Calculations on rhombohedral barium tetrafluorostannate (R$\bar{3}$m) with r2SCAN yield a V/N of 18.1 Å³ per atom.
With r2SCAN, we obtain for hexagonal Rh$_{3}$La$_{7}$ (P6$_{3}$mc) (remark: without LO-TO splitting) a highest optical phonon frequency at Γ of 132 cm⁻¹.
With vdW-DF3-opt1, we obtain for hexagonal ordered SrAg$_{3}$Al$_{0.5}$Ga$_{1.5}$ (P$\bar{6}$m2) a V/N of 20.4 Å³ per atom.
With r2SCAN+rVV10, we obtain for Rb2CaCdP2 (Ibam) an electron effective mass m* of 0.24 mₑ.
Calculations on orthorhombic ordered Mo$_{0.5}$W$_{0.5}$Ge$_{2}$ (Cmmm) with r2SCAN yield a V/N of 15.0 Å³ per atom.
Calculations on cubic RuTbBa$_{2}$O$_{6}$ (Fm$\bar{3}$m) with r2SCAN shifted to the HSE06 gap (remark: 4f levels left out) yield a zero-frequency electronic refractive index of 2.26, an optical permittivity ε$_{opt}$ of 5.10, a real part of the complex refractive index at 589 nm of 2.40, a lowest photon energy with direct absorption coefficient α$_{dir}$ ≥ 1 μm⁻¹ of 2.93 eV, a computed onset–gap separation (E$_{onset}$ − E$_{gap}$) of 0.72 eV and a lowest photon energy with direct absorption coefficient α$_{dir}$ ≥ 10 μm⁻¹ of 3.02 eV.
Calculations on Pt(001) on CaF$_{2}$(111) with r2SCAN+rVV10 (remark: this method failed a lab check: a work of adhesion's change between two substrates) yield an interfacial work of separation of 0.52 J m⁻², an effective work of adhesion min(W$_{sep}$, 2γ_metal) of 0.52 J m⁻² and a contact angle of 142 degrees.
With r2SCAN, we obtain for the (100) surface of orthorhombic neptunium (terminated by a half layer of Np over Np) a workfunction of 3.15 eV.
Calculations on monoclinic IrSr$_{4}$Ge (C2/c) with r2SCAN yield an E_above_hull of 86 meV per atom, an atomization energy per atom of 3.40 eV atom⁻¹, a ρ of 5.07 g/cm³ and an E$_{form}$ (SOC) of -0.355 eV atom⁻¹.
Calculations on PrB2O4Cl (P-1) with HSE06 (remark: 4f levels left out) yield a computed bandgap energy of 6.60 eV.
Calculations on monoclinic Al$_{8}$Au$_{3}$Y$_{3}$ (C2/m) with r2SCAN yield a plasma frequency of 3.29 eV, an rms band velocity at the Fermi level of 4.10 ×10⁵ m/s, a ρ·λ of 20.3 ×10⁻¹⁶ Ω m², a lowest free-carrier plasma energy of 2.82 eV, a ħω_p (max) of 3.56 eV and a ρλ product along the best axis of 17.7 ×10⁻¹⁶ Ω m².
Calculations on the (001) surface of monoclinic AgScS$_{2}$O$_{8}$ (C2/m) (terminated by a half layer of Ag over O) with r2SCAN yield a depth of empty surface states below the conduction band minimum of 0.31 eV and a scalar surface stress ½ Tr f (positive if tensile) of -0.1 N/m.
With r2SCAN+rVV10 with HSE06 band edges, we obtain for Pm-3m Ni3Ge(111) on Fm-3m PbSe(111) (remark: this method failed a lab check: a barrier's change between two metals on one substrate) a Schottky barrier Φ$_{p}$ of 0.23 eV.
With r2SCAN, we obtain for monoclinic Pt$_{5}$Co (C2/m) a V/N of 14.8 Å³ per atom.
Calculations on CaBi6O4(AsO4)4 (P-1) with r2SCAN shifted to the HSE06 gap yield a principal refractive index at 589 nm (25° from b) of 2.09, a RI at 589 nm (vibration direction 57° from a) of 2.13 and a 589 nm refractive index for polarization 28° off the c-axis of 2.14.
With vdW-DF2, we obtain for the (110) surface of tetragonal PdLaSi (I4$_{1}$md) (12.0 Å thick layer) a computed bandgap energy of 0.00 eV.
Calculations on hole carriers in orthorhombic Sr$_{3}$SiO (Imma) with r2SCAN + SOC (remark: The undoped crystal's own electrons and holes change the coefficient by 10 μV/K or more up to 10¹⁸ per cm³ at 600 K and up to 10¹⁹ at 900 K, and the second set's often at heavier doping and lower temperature too. Those values hang on the gap, and on giving electrons and holes the same relaxation time. r2SCAN usually makes a gap too narrow. HSE06 gives these bands a gap of 0.58 eV) yield an absolute Seebeck coefficient S(T = 300 K) at doping level N = 1e+18 cm⁻³ of 358 μV/K, an absolute Seebeck coefficient S(T = 300 K) at doping level N = 1e+19 cm⁻³ of 197 μV/K, an absolute Seebeck coefficient S(T = 300 K) at doping level N = 1e+20 cm⁻³ of 85 μV/K and an absolute Seebeck coefficient S(T = 300 K) at doping level N = 1e+21 cm⁻³ of 27 μV/K.
With PET-OMat-S (machine-learned potential), we obtain for RbZnCrF6 (P312) a min. optical phonon freq. at Γ (imag. as negative) of 69.95 cm⁻¹.
Calculations on monoclinic Y$_{2}$PbTe$_{4}$ (P2/m) with r2SCAN+rVV10 yield a ρ of 6.02 g/cm³, an E$_{compound}$ − E$_{competing}$ phases of 35 meV per atom and an atomization energy per atom of 4.42 eV atom⁻¹.
Calculations on the (01-12) surface of Be2SiO4 (R-3) with r2SCAN+rVV10 yield a γ$_{surf}$ of 1.62 J m⁻².
Calculations on orthorhombic InNb$_{4}$Ti (Cmmm) with r2SCAN yield a plasma frequency of 4.06 eV, an rms band velocity at the Fermi level of 4.03 ×10⁵ m/s, a ρ·λ of 12.6 ×10⁻¹⁶ Ω m², a lowest free-carrier plasma energy of 3.11 eV, a ħω_p (max) of 5.19 eV and a ρλ product along the best axis of 8.03 ×10⁻¹⁶ Ω m².
With r2SCAN+rVV10, we obtain for amorphous ZrAlHfO$_{x}$N$_{y}$ (Zr:Al:Hf = 42:30:28, O:N = 90:10) (remark: a learned potential made the glass) a minimum thermal conductivity at room temperature (Cahill-Pohl model) of 1.1 W/m·K, a glass-limit thermal conductivity from Cahill's formula for T ≫ Θ$_{D}$ of 1.3 W/m·K, a longitudinal sound velocity v$_{l}$ of 5.77 km/s and a transverse sound velocity of 3.08 km/s.
Calculations on La2InSn (Amm2) with r2SCAN yield a spontaneous magnetization of 0.088 T and a Fermi-level spin polarization of 15 %.
With HISS+SOC, we obtain for triclinic ordered In$_{0.5}$Al$_{0.5}$P$_{0.25}$Sb$_{0.75}$ (P1) a computed widest gap in the density of states around E$_{F}$ of 1.048 eV and a computed HOMO-LUMO gap of 1.048 eV.
Calculations on the N-vacancy pair (N$_\text{O}$–Va$_\text{O}$) in monoclinic zirconium dioxide with HSE06 (remark: the host may rearrange around N_O–v_O(+7); N_O–v_O(+7) may not be converged) yield a binding energy (positive if bound) for N$_\text{O}^{5+}$ + Va$_\text{O}^{2+}$ ⇌ (N$_\text{O}$-Va$_\text{O}$)$^{7+}$ of -0.90 eV.
With r2SCAN, we obtain for rhombohedral CoFe$_{3}$Zr$_{2}$ (R$\bar{3}$m) a minimum Fe–Co interatomic distance of 2.50 Å and a minimum Zr–Fe interatomic distance of 2.92 Å.
In the lab, LiCl (Fm-3m) shows a static permittivity of 10.92 (low temperature). Calculations on rock-salt lithium chloride (Fm$\bar{3}$m) with revPBE yield a total (electronic + ionic) dielectric constant of 20.8.
Calculations on orthorhombic ordered Zr$_{2.5}$Ti$_{1.5}$AuAg (Imm2) with PET-OMat-S (machine-learned potential) yield a formation enthalpy of -0.23 eV atom⁻¹.
With HSE06, we obtain for the C-F pair (C$_\text{Ge}$–F$_\text{i}$) in germanium (remark: shallow levels aren't counted) a highest charge state in which the defect is stable of 1 e and a lowest stable charge state of -1 e.
Calculations on monoclinic NiGeTe$_{4}$ (P2/m) with r2SCAN+rVV10 yield an EFG tensor eigenvalue V$_{zz}$ for Ni of 1.34 ×10²¹ V/m², an EFG asymmetry parameter η at the Ni site of 0.78, a magnitude of the Ni quadrupole coupling constant of 5.26 MHz, a Ni NQR frequency ν$_{NQR}$ (highest line) of 2.88 MHz, an EFG tensor eigenvalue V$_{zz}$ for Ge of 2.13 ×10²¹ V/m² and an EFG asymmetry parameter η at the Ge site of 0.20.
With DD-RSH-CAM, we obtain for F replacing O in orthorhombic arsenic(V) oxide (P2$_{1}$2$_{1}$2$_{1}$) (4a site at (0.1, 0.32, 0.54)) (remark: further charges may be stable) a (1+/1-) thermodynamic transition level above the valence band edge of 5.21 eV and a (1+/1-) thermodynamic transition level below the conduction band edge of 0.70 eV.
With r2SCAN, we obtain for monoclinic HfPdSr$_{2}$O$_{6}$ (P2$_{1}$/c) a magnitude of the Hf quadrupole coupling constant of 112 MHz and a Hf NQR frequency ν$_{NQR}$ (highest line) of 22.9 MHz.